Computed values

K2Pb2Ge2O7 (P-3) / r²SCAN / magnetic moment 0.00 μB per formula unit
LaRh4In4 (P4/nmm, No. 129) / r²SCAN / total spin moment 0.00 μB per formula unit
CaMnCl6 (C2, No. 5) / HSE / magnetic moment per formula unit 3.00 μB
La2Ni4AlSi3 (P4mm, No. 99) / r²SCAN / magnetic moment per formula unit 0.00 μB
aluminum triazide (Al(N3)3) (R32, No. 155) / r²SCAN / magnetic moment 0.00 μB per formula unit
RhSb (Pnma) / r²SCAN / net moment 0.00 μB/formula unit
SrHgAs2O7 (P-1, No. 2) / r²SCAN / M_tot per f.u. 0.00 μB
Mo4Al3Ge5 (Pm, No. 6) / r²SCAN (remark: the magnetic order is undecided) / magnetic moment 0.00 μB per formula unit
CrPdNi4 (F-43m, No. 216) / MS-PBEl (remark: not the ground state) / magnetic moment per formula unit 5.94 μB
V4Ru5Si (P4/mmm, No. 123) / r²SCAN / magnetic moment per formula unit 3.29 μB
lithium nitridoferrate(II) (Li4FeN2) (Immm, No. 71) / LDA (remark: doubtful: this method may have relaxed the cell to another structure than the given one) / net magnetic moment 0.00 μB per formula unit
osmium ditelluride (OsTe2) (Pnnm, No. 58) / r²SCAN / total magnetic moment per formula unit 0.00 μB